crystal, space group, functional, result
monoclinic NpO3, C2/m, r2SCAN, unit-cell volume 108.2 Å³; number of formula units Z 2
rhombohedral Ti6Ru7Al, R-3, r2SCAN, "unit-cell volume (hexagonal axes, Z = 3) 598.5 Å³"
Cu2HfBr6, R-3, r2SCAN, unit-cell volume (hexagonal axes) 756.6 Å³; number of formula units Z 3
T′-Nd2CuO4, I4/mmm, r2SCAN, unit-cell volume (14 atoms) 191.4 Å³